Calculated properties

Q: What does DFT-PBE give for hcp Y?
A: The unit cell volume (2 atoms) is 65.49 Å³.

Q: What does MACE-MPA-0 (machine-learned potential) give for LuGaAl6O12 [R3]?
A: The unit cell volume (hexagonal axes, 60 atoms) is 566.3 Å³.

Task: estimate the rev-vdW-DF2 result for Hf2PtS2Se4 [Cm].
Answer: unit cell volume (18 atoms) 413.3 Å³

Task: estimate the r²SCAN+rVV10 result for (CO2)(TeF6) [R-3].
Answer: unit cell volume (hexagonal axes) 435.9 Å³ and number of atoms in the cell 30